Calculated properties

AgZnInSe3 (Cm) (temperature: 900, bands: hse06, doping: 19) was studied in Boltzmann transport with scattering in proportion to the density of states (r2SCAN's bands fitted to HSE06's, with spin-orbit coupling), where its Seebeck coefficient at 900 K and an electron concentration of 10¹⁹ cm⁻³ (scattering rate proportional to the DOS) equals -119 μV/K and its Seebeck coefficient α at n$_{h}$ = 10¹⁹ cm⁻³ and T = 900 K with relaxation time τ ∝ 1/DOS equals 396 μV/K.